First-principles data

strontium uranium copper sulfide (Sr₂UCu₂S₅) in C2/m, no. 12 by HSE12 -> total magnetic moment 2.0 μB/formula unit
scandium aluminum nitride (Sc₃AlN₂) in P6₃/mmc, no. 194 by HSE06 -> total magnetic moment 0.00 μB/formula unit
BaMg₂P₂O₈ in I4₁/acd, no. 142 by r²SCAN+U -> total magnetic moment 0.00 μB per formula unit
barium cobalt indium fluoride (BaCoInF₇) in C2/c, no. 15 by PBE+U -> net moment per formula unit 0.00 μB
potassium ruthenium phosphide (KRu₂P₂) in I4/mmm, no. 139 by r2SCAN -> net magnetic moment 0.00 μB/formula unit
PtNi₂ intermetallic in P3̄m1, no. 164 by PBEsol+SOC (remark: another spin order may be lower) -> total magnetic moment per formula unit 1.54 μB
MnSn₄ intermetallic in Fmmm, no. 69 by PBEsol -> total magnetization per formula unit 0.00 μ_B
P₂O₅ (phosphorus(V) oxide) in C222₁, no. 20 by r2SCAN -> magnetic moment 0.00 μB per formula unit